Q: What does DFT (PBEsol) give for trigonal Ta5Nb (P-3m1, No. 164)?
A: The conventional cell volume (6 atoms) is 105.9 Å³.

Task: estimate the DFT (PBEsol) result for orthorhombic Mg3HgTeSe3 (Imm2, No. 44).
Answer: cell volume 909.1 Å³ and number of atoms in the cell 32

Task: estimate the SevenNet-0+D3(BJ) (machine-learned potential) result for MgCdS2 (R3m).
Answer: volume of the conventional unit cell (hexagonal axes) 284.3 Å³ and number of formula units Z 3

Task: estimate the r²SCAN+rVV10 result for RbKSc2Br8 (R-3).
Answer: cell volume V (hexagonal axes, 36 atoms) 1308 Å³ and volume per atom 36.32 Å³

Q: What does rMS-RPBEl give for rhombohedral NaRhCl6 (R-3, No. 148)?
A: The unit cell volume (hexagonal axes) is 666.3 Å³ and the number of atoms in the cell is 24.

Task: estimate the r2SCAN meta-GGA result for tetragonal Nd2SbO2 (I4/mmm, No. 139).
Answer: cell volume 218.6 Å³, number of atoms in the cell 10 and volume per atom 21.86 Å³

Q: What does r2SCAN meta-GGA give for LiGdO2 (P21/c)?
A: The unit cell volume is 202.6 Å³, the number of formula units Z is 4 and the volume per atom is 12.66 Å³.

Q: What does DFT (PBEsol) give for monoclinic WP4 (C2/c, No. 15)?
A: The volume of the conventional unit cell is 319.8 Å³ and the number of atoms in the cell is 20.

Q: What does r²SCAN+rVV10 give for monoclinic C16H14Br2CuN2O4 (C2/c, No. 15)?
A: The conventional cell volume (156 atoms) is 1597 Å³.

Q: What does DFT (PBE) give for trigonal InGaPSb (P3m1, No. 156)?
A: The unit-cell volume is 112.6 Å³ and the number of atoms in the cell is 4.

Task: estimate the r2SCAN meta-GGA result for hexagonal BaLaAl4 (P6/mmm, No. 191).
Answer: cell volume V (12 atoms) 343.8 Å³ and volume per atom 28.65 Å³

Q: What does r²SCAN+rVV10 give for tetragonal CsAlSiS4 (I-4, No. 82)?
A: The cell volume V (Z = 2) is 382.2 Å³.

Task: estimate the MS1 result for gamma-titanium aluminide (P4/mmm, No. 123).
Answer: unit cell volume (2 atoms) 32.39 Å³

Task: estimate the PET-MAD-S 1.6 (machine-learned potential) result for tetragonal niobium phosphide (NbP) (I4_1md, No. 109).
Answer: cell volume V (Z = 4) 127.9 Å³

Q: What does HSE06 hybrid DFT give for tetragonal Na2TlPSe4 (I-42m, No. 121)?
A: The cell volume V (Z = 2) is 460.5 Å³.

Q: What does r2SCAN meta-GGA give for hexagonal Ca3Ir(CN)3 (P6_3/m, No. 176)?
A: The unit cell volume (20 atoms) is 321.4 Å³.

Task: estimate the DFT (PBEsol) result for Mg2FeH6 (Fm-3m).
Answer: volume of the unit cell 255.2 Å³, number of formula units Z 4 and volume per atom 7.090 Å³

Task: estimate the r²SCAN+D3 result for zircon gadolinium vanadate.
Answer: volume of the conventional unit cell (Z = 4) 327.1 Å³

Q: What does DFT (PBEsol) give for Pt2FePd5 (I4/mmm)?
A: The unit cell volume (Z = 2) is 230.4 Å³.

Q: What does r2SCAN meta-GGA give for tetragonal HfPt8 (I4/mmm, No. 139)?
A: The unit cell volume is 281.6 Å³ and the number of atoms in the cell is 18.

Task: estimate the r²SCANh result for Ca4MgAl10C10 (C2/m).
Answer: volume of the conventional unit cell (Z = 2) 632.0 Å³ and volume per atom 12.64 Å³

Q: What does r²SCANh give for SrCu2GeSe4 (I-42m)?
A: The volume of the conventional unit cell is 377.1 Å³ and the number of formula units Z is 2.

Task: estimate the AM05 result for rhombohedral Hf2Pb3C3Sn2 (R3m, No. 160).
Answer: unit-cell volume (hexagonal axes) 633.3 Å³ and number of formula units Z 3

Task: estimate the PBE+U result for orthorhombic SrCaNiF6 (Aea2, No. 41).
Answer: unit cell volume (36 atoms) 514.4 Å³

Task: estimate the DFT-LDA result for Pd3Pb (Pm-3m).
Answer: volume of the unit cell 64.03 Å³ and number of formula units Z 1

Task: estimate the PET-OMat-S (machine-learned potential) result for A15 Mo3Ga.
Answer: cell volume (8 atoms) 121.9 Å³

Q: What does r2SCAN meta-GGA give for orthorhombic Ni5Ir2Zn (Fmm2, No. 42)?
A: The cell volume (Z = 4) is 380.2 Å³.

Q: What does r2SCAN meta-GGA give for cubic Co21Ge2B6 (Fm-3m, No. 225)?
A: The cell volume (Z = 4) is 1119 Å³.

Task: estimate the SevenNet-0 (machine-learned potential) result for LiSbSe2 (R-3m).
Answer: unit-cell volume (hexagonal axes, 12 atoms) 283.0 Å³

Task: estimate the r2SCAN meta-GGA result for monoclinic W2Cr5 (C2/m, No. 12).
Answer: volume of the conventional unit cell 179.3 Å³, number of formula units Z 2 and volume per atom 12.81 Å³

Task: estimate the r²SCAN+rVV10 result for monoclinic ordered In0.5Al0.5P (Cm, No. 8).
Answer: conventional cell volume (24 atoms) 545.7 Å³ and volume per atom 22.74 Å³

Q: What does DFT (PBEsol) give for monoclinic CaThTa2O8 (C2, No. 5)?
A: The unit cell volume (24 atoms) is 306.0 Å³ and the volume per atom is 12.75 Å³.